{"formula": "GaBNP", "sg": "P-6m2", "xc": "PBE+D3(BJ)", "cell volume V (Z = 1) [Å³]": 59.66, "volume per atom [Å³]": 14.92}
{"formula": "chromium oxide (Cr2O)", "sg": "P-3m1", "xc": "r2SCAN", "remark": "not the ground state; doubtful", "volume of the conventional unit cell [Å³]": 28.20, "number of atoms in the cell": 3}
{"formula": "magnesium niobium oxide (Mg4Nb2O9)", "sg": "P-3c1", "xc": "r2SCAN", "cell volume (Z = 2) [Å³]": 322.8}
{"formula": "Sr3Ga2N4", "sg": "Pnnm", "xc": "r2SCAN", "cell volume [Å³]": 288.9, "number of formula units Z": 2}
{"formula": "scandium zirconium indium carbide (Sc3ZrIn2C2)", "sg": "P-3m1", "xc": "PBEsol", "cell volume [Å³]": 288.4, "number of atoms in the cell": 16, "volume per atom [Å³]": 18.02}
{"formula": "cesium sodium chromium fluoride (Cs2NaCrF6)", "sg": "Fm-3m", "xc": "HSE06", "conventional cell volume (Z = 4) [Å³]": 672.2}
{"formula": "Ca8Y7Bi8ZrSe32", "sg": "C2/m", "xc": "r2SCAN", "conventional cell volume [Å³]": 3209, "number of formula units Z": 2}
{"formula": "aluminum indium nitride (AlInN2)", "sg": "P-6m2", "xc": "PBE+D3(BJ)", "conventional cell volume [Å³]": 69.55, "number of formula units Z": 1}
{"formula": "Ag-Au compound Ag2Au", "sg": "I4/mmm", "xc": "r2SCAN", "volume of the conventional unit cell [Å³]": 104.0, "number of formula units Z": 2}
{"formula": "alpha-ThSi2-type lanthanum disilicide", "sg": "I41/amd", "xc": "r2SCAN", "volume of the conventional unit cell [Å³]": 262.1, "number of atoms in the cell": 12}
{"formula": "Cs2Ag2SeTe", "sg": "P4mm", "xc": "PBEsol", "unit-cell volume [Å³]": 189.1, "number of atoms in the cell": 6, "volume per atom [Å³]": 31.52}
{"formula": "chalcopyrite AgGaS2", "sg": "I-42d", "xc": "WC", "cell volume [Å³]": 341.4, "number of formula units Z": 4}
{"formula": "Sn2Si3Ge5", "sg": "C2", "xc": "MACE-MPA-0 (machine-learned potential)", "volume of the unit cell [Å³]": 486.5, "number of atoms in the cell": 20}
{"formula": "PdGa2I6Br2", "sg": "C2/m", "xc": "r²SCAN+rVV10", "conventional cell volume (Z = 2) [Å³]": 807.2}
{"formula": "Ca-Sr-Mg compound Ca2SrMg", "sg": "Cmmm", "xc": "PBEsol", "unit cell volume [Å³]": 307.0, "number of formula units Z": 2}
{"formula": "thallium aluminum sulfide (TlAlS2)", "sg": "I-4m2", "xc": "PBEsol", "volume of the conventional unit cell [Å³]": 179.1, "number of atoms in the cell": 8}